| Crystal | Symmetry | System | Functional | Remark | Result |
|---|---|---|---|---|---|
| RuCu2Al4 | Cmmm | - | MACE-MPA-0 (machine-learned potential) | - | bulk modulus B0 141 GPa |
| Fd-3m ZrW2(111) grown on Fm-3m Au(111) | - | - | r²SCAN+rVV10 | - | interface separation energy 4.35 J/m²; shortest distance across the interface 2.65 angstrom; ΔΦ (ZrW2 relative to Au) 0.0290 eV |
| rock salt-type BaO(001) covered by CuZn(110) | - | - | r²SCAN+rVV10 | - | interfacial spacing d 2.76 angstrom |
| InGaAl2N4 | R-3m | -1% strain applied along the [0001] axis | PBEsol | without LO-TO splitting | ω_max(Γ) 724 cm-1 |